First-principles data

With r2SCAN, we obtain for Ba<sub>3</sub>GeO<sub>5</sub> (P-43m) a maximum polar LO phonon wavenumber of 742 cm^-1. With r2SCAN, we obtain for Ca2InGaS5 (Cmc21) a maximum polar LO phonon wavenumber of 415 cm^-1. With r²SCAN+U and HSE06, we obtain for A-site-ordered perovskite Fe<sub>4</sub>Cu<sub>3</sub>NdO<sub>12</sub> a maximum polar LO phonon wavenumber of 648 cm^-1. Calculations on FeK<sub>2</sub>F<sub>5</sub> (C2/m) with r²SCAN+U and HSE06 yield a maximum polar LO phonon wavenumber of 574 cm^-1. Calculations on C22H12MnO8 (P-1) with r²SCAN+rVV10 and HSE06 yield a maximum polar LO phonon wavenumber of 3205 cm^-1. With r²SCAN and r²SCAN+rVV10, we obtain for ordered CdSe<sub>0.25</sub>S<sub>0.75</sub> (Pmn2<sub>1</sub>) a maximum polar LO phonon wavenumber of 299 cm^-1. Calculations on AgBS<sub>2</sub> (I-42d) with r2SCAN yield a maximum polar LO phonon wavenumber of 681 cm^-1. Calculations on ZrPt<sub>2</sub>O<sub>6</sub> (P-31m) with r2SCAN yield a maximum polar LO phonon wavenumber of 697 cm^-1. Calculations on LiO<sub>3</sub> (lithium ozonide) (Imm2) with r²SCAN and HSE06 yield a maximum polar LO phonon wavenumber of 1116 cm^-1. With r2SCAN, we obtain for WAl<sub>2</sub>O<sub>6</sub> (P4<sub>2</sub>/mnm) a maximum polar LO phonon wavenumber of 868 cm^-1. With r2SCAN, we obtain for Be<sub>8</sub>Na<sub>6</sub>O<sub>11</sub> (P-1) a maximum polar LO phonon wavenumber of 1161 cm^-1. With r2SCAN, we obtain for KPrP4O12 (P21) a maximum polar LO phonon wavenumber of 1328 cm^-1. Calculations on MgVO3 (Cmcm) with PBEsol+U yield a maximum polar LO phonon wavenumber of 1062 cm^-1. Calculations on Ag<sub>5</sub>AsO<sub>4</sub>Se (P4/nmm) with r2SCAN yield a maximum polar LO phonon wavenumber of 821 cm^-1. With r2SCAN, we obtain for Pr<sub>3</sub>Si<sub>2</sub>O<sub>8</sub>Cl (C2/c) a maximum polar LO phonon wavenumber of 1036 cm^-1. With r²SCAN+U and HSE06, we obtain for Mn<sub>2</sub>MgSi<sub>4</sub>O<sub>12</sub> (C2) a maximum polar LO phonon wavenumber of 1188 cm^-1.